Calculations on monolayer BiOBr in contact with Pd (111) with r²SCAN+rVV10 with HSE06 band edges (remark: this method failed a lab check: a barrier's change between two contacts, against spectra) yield a ΦBp of 3.30 eV.
Calculations on n-type carriers in Sr₂CaBi₂ (P3̄m1, #164) with r²SCAN with spin–orbit coupling (remark: The undoped crystal's own electrons and holes change the coefficient by 10 μV/K or more up to 10¹⁸ per cm³ at 600 K and up to 10¹⁹ at 900 K, and the second set's often at heavier doping and lower temperature too. Those values hang on the gap, and on giving electrons and holes the same relaxation time. r2SCAN usually makes a gap too narrow. HSE06 gives these bands a gap of 0.32 eV) yield a thermoelectric power at 900 K and a carrier density of 1e+18 cm⁻³ of -138 μV/K, a thermoelectric power at 900 K and a carrier density of 1e+19 cm⁻³ of -303 μV/K, a thermoelectric power at 900 K and a carrier density of 1e+20 cm⁻³ of -191 μV/K and a thermoelectric power at 900 K and a carrier density of 1e+21 cm⁻³ of -80 μV/K.
With r²SCAN, we obtain for the (202̄1) face of ScRu₆P₄ (P6̄m2, #187) (terminated by P over Ru and, on the other side, terminated by P over 2 P) a surface energy averaged over both terminations of 2.01 J/m2 and a mean direction-averaged surface stress (tensile positive) of 2.4 N/m.
Calculations on Li₂Nb₃O₃ (C2/m, #12) with r²SCAN yield a magnetization M of 0.00 Bohr magnetons per atom.
Calculations on CsErCdSe3 (Cmcm) with r²SCAN+rVV10 (remark: 4f levels left out) yield an E_above_hull of 0.0 meV atom⁻¹ and a crystal density of 5.88 g/cm3.
With HSE, we obtain for AsSe₂S (P1, #1) a computed smallest direct band-gap energy Eg,dir of 1.39 eV and a computed Eg (with SOC) of 0.85 eV.
Calculations on CuMgGe₂O₆ (C2/c, #15) with r²SCAN yield an energy separation to the next valence band of the same spin of 0.54 eV.
Calculations on Ni2CoSe4 (C2/m) with r²SCAN with spin–orbit coupling yield a magnetocrystalline anisotropy constant of 0.46 MJ/m³ and an anisotropy energy E_ani of 0.11 meV per magnetic atom.
With r²SCAN+rVV10, we obtain for Cr2GeC MAX phase (P63/mmc) a ΔEf of -0.07 eV per atom.
Calculations on h-LiMnBO₃ (at 600 K) with r²SCAN+U yield a median heat-carrier speed in the most thermally conductive direction of 3.6 km s⁻¹ and a median relaxation time of heat-carrying phonons along the highest-κ direction of 2.0 ps.
With r²SCAN+rVV10, we obtain for orthorhombic Ag₃PS₄ (110) deposited on rhombohedral Y₆WO₁₂ (011̄2) a work of separation of 1.03 J/m2, a shortest interatomic distance across the interface of 2.18 Å and an interface dipole of 2.00 eV.
With r²SCAN shifted to the HSE06 gap with spin–orbit coupling, we obtain for Cs₂Pb₂Br₅F (Amm2, #38) a RI at 589 nm (along a) of 2.49, a refractive index n along [010] at λ = 589 nm of 2.02 and a refractive index at 589 nm for light polarized along c of 2.41.
With r²SCAN, we obtain for ScZr₂Fe (Immm, #71) a ΔEf of 0.02 eV per atom.
With r²SCAN with spin–orbit coupling, we obtain for SrSn2Se4 (Pnma) a spin splitting of the valence band of 0.00 meV, a valence-band linear Rashba/Dresselhaus spin-splitting coefficient of 0.00 eV Å, a spin-splitting energy ΔE (CB) of 0.00 meV and a spin-splitting parameter α of the conduction band of 0.00 eV Å.
Calculations on Sr₂AlGeP (P2₁/m, #11) with r²SCAN+rVV10 yield an electron mass parallel to the b-axis of 0.35 m₀, an electron effective mass along a direction 17° from [101] of 0.41 m₀ and an electron effective mass along a direction 4° from [101̄] of 1.6 m₀.
Calculations on ZrTaSi2As2 (P4mm) with r²SCAN yield a number of electrons in occupied 4d states per Zr atom of 3.2, a band center ε_4d − EF of occupied Zr states of -2.53 eV, a number of electrons in occupied 5d states per Ta atom of 4.1, a band center ε_5d − EF of occupied Ta states of -3.04 eV, a number of electrons in occupied 3p states per Si atom of 2.8 and a number of electrons in occupied 4s states per As atom of 1.6.
With r²SCAN, we obtain for RbKPuO₄ (Cmcm, #63) a DOS effective mass md* of the conduction band of 4.9 m₀, an effective density of states for electrons at T = 300 K of 2.7e+20 per cm³, a splitting between the lowest CB and the next like-spin CB of 0.13 eV, a hole mass of 7.1 m₀, a m*_DOS,h of 7.8 m₀ and an effective DOS Nv (T = 300 K) of 5.5e+20 per cm³.
Calculations on Co₃Cr₄(PO₄)₆ (P1̄, #2) with HSE yield an electronic part of the relative permittivity (εel) of 3.35, an index of refraction of 1.83, a birefringence magnitude of 0.045, a sub-bandgap reflectance of 0.086 and an electronic polarizability αe of 42.0 Å³ per formula unit.
With r²SCAN+rVV10, we obtain for MnPSe3 (R-3) (at 300 K) a 3rd-order/2nd-order force ratio in percent for thermal displacements with classical statistics of 17, a percentage share of four-phonon interactions in the scattering of heat-conducting phonons of 8 and a percentage of κ_lat carried by phonon coherences of 4.
With r²SCAN, we obtain for LaSc₃Co (Pm3̄m, #221) a mean Bader charge on lanthanum atoms of 0.49 e, a mean Bader charge on scandium atoms of 1.07 e and a mean Bader charge on cobalt atoms of -3.69 e.
With r²SCAN, we obtain for PbUHfO6 (P-31c) an E_above_hull of 82 meV atom⁻¹, a cohesive energy of 6.49 eV per atom, a crystal density of 8.38 g/cm3 and a spin-orbit-corrected formation energy per atom of -2.953 eV per atom.
With HSE, we obtain for BeCu2GeTe4 (I-4) a unit-cell parameter a of 5.942 Å, a unit-cell parameter c of 11.62 Å, a crystal density of 5.821 g/cm3 and a ⟨dNN⟩ of 2.499 Å.
Calculations on cubic ZnIn₂S₄ (at 300 K) with r²SCAN yield a frequency at which the normalised accumulated lattice thermal conductivity reaches 50% of 33 1/cm and a frequency at which the normalised accumulated lattice thermal conductivity reaches 90% of 94 1/cm.
With HSE, we obtain for Sr₃La₄O₉ (R3, #146) a ΔEf of -3.14 eV per atom.
With GGA-PBEsol, we obtain for Rb₄BeP₂ (R3̄m, #166) a lowest zone-centre optic mode frequency (negative when imaginary) of 42.37 1/cm, a lattice thermal conductivity at 300 K, averaged over x, y and z of 0.859 W/(m K), a basal-plane (⊥ c) lattice thermal conductivity at T = 300 K of 0.878 W/(m K), a κL along the c axis at 300 K of 0.821 W/(m K) and an average lattice thermal conductivity of the isotopically pure crystal at 300 K of 0.860 W/(m K).
Calculations on zircon-type EuCrO₄ with r²SCAN yield an interband ε2 at 3 eV of 1.2 and an interband ε2 at 5 eV of 3.4.
Calculations on CaTiSe₃ (P6₃/mmc, #194) with r²SCAN+rVV10 yield a number of electrons in occupied 3d states per Ti atom of 2.7, a band center ε_3d − EF of occupied Ti states of -2.89 eV, a number of electrons in occupied 4p states per Se atom of 4.8 and a band center ε_4p − EF of occupied Se states of -2.84 eV.
Calculations on BiFeO₃ (C2/c, #15) (at 300 K) with r²SCAN+U yield a lattice contribution to the thermal conductivity along a within one grain of size 100 nm of 1.7 W/(m K), a b-axis κph within one 100 nm crystallite of 1.5 W/(m K) and an intragrain lattice thermal conductivity along c for a grain size of 100 nm of 1.6 W/(m K).
With r²SCAN, we obtain for Ca₂NiAl₄Sn₂ (I4/mmm, #139) a shear elastic modulus of 40.6 GPa, a Young's modulus of 101 GPa, a Poisson ratio of 0.24, a crystal density of 4.23 g/cm3, an inverse volume compressibility of 63.7 GPa and a universal anisotropy of 0.18.
With r²SCAN, we obtain for Si₃C₄ (Pna2₁, #33) an electronic part of the relative permittivity (εel) of 9.58, a wavenumber of the lowest optical phonon at the Γ point of 67 1/cm, a top of the phonon spectrum at Γ with the LO–TO correction applied of 1648 1/cm and a mean polar phonon frequency of 352 1/cm.
Calculations on a random substitutional alloy of Pt(Se₀.₃₇₁₅S₀.₆₂₈₅)₂ (P3̄m1, #164) with r²SCAN+rVV10 yield a ΔEf of -0.44 eV per atom.
Calculations on ZrSn₂S₃Se₃ (P3m1, #156) (+1.5% uniaxial strain along [11-20], other dimensions held) with r²SCAN+D3(BJ) yield a lowest zone-centre optic mode frequency (negative when imaginary) of 19.99 1/cm.